compound	space group	functional	MLIP-relaxed volume (no DFT relaxation) [Å3/atom]	formation energy from a machine-learning potential on its own relaxed structure without DFT relaxation [eV per atom]	ML-potential decomposition energy (negative if stable, structure relaxed by the potential and not by DFT) [meV/atom]
Ca3WN3	Cmcm, No. 63	a learned potential, on a structure that the potential relaxed and DFT didn't	16.29	-0.933	19
Ti2PtBe	Fm-3m, No. 225	a learned potential, on a structure that the potential relaxed and DFT didn't	14.54	-0.377	270